ordered Mg0.75Zn0.25Te (P-43m), F_Te, in the growth that favours it most by r²SCAN+rVV10 with HSE06 band edges => formation energy (charge +1, Fermi level at VBM) 0.35 eV, formation energy (charge 0, Fermi level at VBM) 2.62 eV, formation energy (charge -1, Fermi level at VBM) 4.27 eV
ordered Ga0.125Al0.875N (Cm), Mg_Ga, in the growth that favours it most by r²SCAN with HSE06 band edges (remark: further charges may be stable) => formation energy (charge 0, Fermi level at VBM) 2.08 eV, formation energy (charge -1, Fermi level at VBM) 3.12 eV
rhombohedral bismuth telluride (R-3m), Mg_Bi, in the growth that favours it most by r²SCAN+rVV10 with HSE06 band edges => formation energy (charge +1, Fermi level at VBM) 1.11 eV